First-principles data

## K3CdF6 (P21/c)
HSE06 results
largest absolute integrated magnetization in any Cd atomic sphere: 0.23 μB
largest absolute integrated magnetization in any F atomic sphere: 0.21 μB